LaYTe$_3$ (space group Cmcm) was studied in DFT-r2SCAN, where its shear modulus equals 19 GPa and its Young's modulus equals 52 GPa. Within r²SCAN+D4, GaGe$_{11}$F$_{24}$ (space group P1) is found to have a shear modulus of 9 GPa and a Young's modulus of 23 GPa.